Calculated properties

| Crystal | Space group | Theory | Result |
|---|---|---|---|
| Ag3Na2F8 | P-1 | DFT (r2SCAN) | energy separation to the next valence band of the same spin 0.01 eV |
| YMg30CoO32 | P4/mmm | r2SCAN+U | energy separation to the next valence band of the same spin 0.00 eV; absolute energy difference between the majority- and minority-spin VBMs 0.83 eV |
| CuTl2F4 | I4/mmm | DFT (r2SCAN) | energy separation to the next valence band of the same spin 0.85 eV |
| CrTiVSe4 | Cm | DFT (r2SCAN) | energy separation to the next valence band of the same spin 0.30 eV |
| BaGdAgSe3 | Cmcm | r2SCAN+rVV10 | energy separation to the next valence band of the same spin 0.00 eV |
| LaMnInS3 | P21/m | r2SCAN+rVV10 | energy separation to the next valence band of the same spin 0.29 eV |
| NaIrF5 | C2/c | DFT (r2SCAN) | energy separation to the next valence band of the same spin 0.42 eV |
| Bi2AgCeLi2 | P-3m1 | DFT (r2SCAN) | energy separation to the next valence band of the same spin 0.04 eV |